At the HSE06 level, a Se-site vacancy next to an interstitial H atom in 2H-tungsten(IV) selenide (P6₃/mmc) shows an Eb for V(Se)⁰ + Hᵢ¹⁺ -> (V(Se)-Hᵢ)¹⁺ (positive = bound) of 1.02 eV, an Eb for V(Se)¹⁻ + Hᵢ¹⁺ -> (V(Se)-Hᵢ)⁰ (positive = bound) of 1.77 eV and an Eb for V(Se)¹⁻ + Hᵢ⁰ -> (V(Se)-Hᵢ)¹⁻ (positive = bound) of 1.91 eV.
According to HSE06, C substituting for Al next to N substituting for O in alpha-aluminium oxide (remark: the host may rearrange around C_Al(-2)) has an Eb for C(Al)²⁻ + N(O)¹⁻ -> (C(Al)-N(O))³⁻ (positive = bound) of 0.92 eV.
At the HSE06 level, Hf substituting for Si next to Sn substituting for Si in α-quartz silicon dioxide shows an Eb for Hf(Si)⁰ + Sn(Si)⁰ -> (Hf(Si)-Sn(Si))⁰ (positive = bound) of -0.23 eV.
According to HSE06, Ga on Ge's site next to interstitial O in diamond-cubic Ge (Fd-3m) has an Eb for p-type limit, EF = Ev (positive = bound) of -0.02 eV, an Eb for EF = Ev + Eg/2 (positive = bound) of -0.02 eV, an Eb for n-type limit, EF = Ec (positive = bound) of -0.02 eV and an Eb for neutral pair from neutral constituents (positive = bound) of -0.02 eV.
According to PBE0, Mg substituting for Hf next to Sr substituting for Hf in monoclinic hafnium dioxide (remark: Mg_Hf–Sr_Hf(-4) may not be converged) has an Eb for Mg(Hf)²⁻ + Sr(Hf)²⁻ -> (Mg(Hf)-Sr(Hf))⁴⁻ (positive = bound) of -0.63 eV.
According to HSE06, Ca on Ga's site next to a vacancy of Ga in wurtzite GaN (P63mc) (remark: Ca_Ga–v_Ga(-4) may not be converged; Ca_Ga–v_Ga can rearrange into a lower defect) has an Eb for n-type limit, EF = Ec (positive = bound) of -0.92 eV.
At the r2SCAN level, a substitutional Ge impurity next to an interstitial H atom in diamond cubic elemental silicon (Fd3̄m) shows an Eb for Ge(Si)⁰ + Hᵢ¹⁺ -> (Ge(Si)-Hᵢ)¹⁺ (positive = bound) of 0.00 eV and an Eb for Ge(Si)⁰ + Hᵢ¹⁻ -> (Ge(Si)-Hᵢ)¹⁻ (positive = bound) of 0.13 eV.
At the HSE06 level, F on O's site next to Sc on Zr's site in monoclinic ZrO2 (P21/c) shows an Eb for F(O)¹⁺ + Sc(Zr)⁰ -> (F(O)-Sc(Zr))¹⁺ (positive = bound) of 0.18 eV and an Eb for F(O)¹⁺ + Sc(Zr)¹⁻ -> (F(O)-Sc(Zr))⁰ (positive = bound) of 0.47 eV.
At the r2SCAN level, Ta substituting for Hf next to Y substituting for Hf in ordered Hf₀.₅Zr₀.₅O₂ (Pc) (ordered arrangement of the alloy atoms) shows an Eb for Ta(Hf)¹⁺ + Y(Hf)⁰ -> (Ta(Hf)-Y(Hf))¹⁺ (positive = bound) of 0.06 eV, an Eb for Ta(Hf)¹⁺ + Y(Hf)¹⁻ -> (Ta(Hf)-Y(Hf))⁰ (positive = bound) of 0.23 eV and an Eb for Ta(Hf)⁰ + Y(Hf)¹⁻ -> (Ta(Hf)-Y(Hf))¹⁻ (positive = bound) of 0.05 eV.
At the HSE06 level, a N-site vacancy next to an interstitial H atom in c-boron nitride (remark: v_N–H_i can rearrange into a lower defect; v_N can rearrange into a lower defect) shows an Eb for neutral pair from neutral constituents (positive = bound) of 5.32 eV.
According to PBE0, Ge on Y's site next to interstitial H in cubic Y2O3 (Ia-3) (remark: some electrons of Ge_Y–H_i(-4) may be the host's own; some electrons of Ge_Y(-3) may be the host's own) has an Eb for Ge(Y)³⁻ + Hᵢ¹⁻ -> (Ge(Y)-Hᵢ)⁴⁻ (positive = bound) of -0.70 eV.
At the PBE0 level, Sb substituting for Sn next to Ta substituting for Sn in rutile stannic oxide shows an Eb for Sb(Sn)¹⁺ + Ta(Sn)¹⁺ -> (Sb(Sn)-Ta(Sn))²⁺ (positive = bound) of -0.32 eV.